Computed values

[DFT (r2SCAN)] TlLaW2O8 (C2/m): electron DOS mass m_de = 6.8 m_e, conduction band effective density of states N_c at room temperature = 4.4e+20 cm^-3, energy offset of the second conduction band from the first = 0.01 eV, hole effective mass = 1.9 m_e, effective hole mass for density of states calculations = 3.9 m_e, effective DOS N_v (T = 300 K) = 1.9e+20 cm^-3
[r²SCAN+rVV10] monoclinic Rb2MnNp2S6 (C2/m, No. 12): electron DOS mass m_de = 20 m_e, conduction band effective density of states N_c at room temperature = 2.2e+21 cm^-3, energy difference from the first conduction band to the next with the same spin = 0.01 eV, hole effective mass = 29 m_e, effective hole mass for density of states calculations = 11 m_e, effective DOS N_v (T = 300 K) = 9.4e+20 cm^-3
[r²SCAN+rVV10] triclinic C9H20O4S2 (P-1, No. 2): electron DOS mass m_de = 1.1 m_e, conduction band effective density of states N_c at room temperature = 2.8e+19 cm^-3, energy offset of the second conduction band from the first = 0.25 eV, hole effective mass = 5.5 m_e, effective hole mass for density of states calculations = 5.9 m_e, effective DOS N_v (T = 300 K) = 3.6e+20 cm^-3
[DFT (r2SCAN)] monoclinic Tl2Cu3RuF12 (C2/m, No. 12): electron DOS mass m_de = 4.7 m_e, conduction band effective density of states N_c at room temperature = 2.6e+20 cm^-3, energy difference from the first conduction band to the next with the same spin = 0.16 eV, separation between E_c↑ and E_c↓ = 0.47 eV, hole effective mass = 24 m_e, effective hole mass for density of states calculations = 13 m_e